First-principles data

crystal & space group & case & method & result \\
\hline
Ni2Cu2AuZn2 & C2/m & - & DFT-r2SCAN & energy above hull 88 meV/atom; cohesive energy 3.43 eV/atom; states at Fermi level 0.46 per eV per atom; unenhanced Sommerfeld coefficient 7.70 mJ/(mol K²); density 10.84 g/cm³; formation energy with spin-orbit coupling -0.086 eV/atom \\
Sc2Cr2CSi2 & C2/m & under 16 GPa & PBEsol+DMFT & electronic heat capacity coefficient γ 7.126 mJ/(mol K²) \\
TiFe2B4 & Immm & - & DFT-r2SCAN & energy above hull 55 meV/atom; cohesive energy 6.11 eV/atom; states at Fermi level 0.33 per eV per atom; unenhanced Sommerfeld coefficient 5.46 mJ/(mol K²); density 5.76 g/cm³ \\
RbPtUSe3 & Cmcm & - & r²SCAN+rVV10 & energy above hull 34 meV/atom; cohesive energy 4.74 eV/atom; states at Fermi level 0.43 per eV per atom; unenhanced Sommerfeld coefficient 6.06 mJ/(mol K²); density 7.84 g/cm³; formation energy with spin-orbit coupling -1.224 eV/atom \\
PtAu4 & Cmmm & - & DFT-r2SCAN & energy above hull 66 meV/atom; cohesive energy 3.81 eV/atom; states at Fermi level 0.34 per eV per atom; unenhanced Sommerfeld coefficient 4.05 mJ/(mol K²); density 18.62 g/cm³; formation energy with spin-orbit coupling 0.063 eV/atom \\
ZnRhF7 & Imma & - & DFT-r2SCAN & isochoric heat capacity (50 K) 46.8 J/(mol K); isochoric heat capacity (100 K) 96.3 J/(mol K); isochoric heat capacity (200 K) 154.8 J/(mol K); isochoric heat capacity (298 K) 183.6 J/(mol K); isochoric heat capacity (600 K) 211.5 J/(mol K); isochoric heat capacity (1000 K) 219.6 J/(mol K) \\
Y2Ni4Al3 & Cmce & - & DFT-r2SCAN & energy above hull 51 meV/atom; cohesive energy 4.74 eV/atom; states at Fermi level 0.56 per eV per atom; unenhanced Sommerfeld coefficient 11.79 mJ/(mol K²); density 5.81 g/cm³ \\
CoCuAu2In2 & C2/m & - & PBEsol+DMFT & electronic heat capacity coefficient γ 4.812 mJ/(mol K²) \\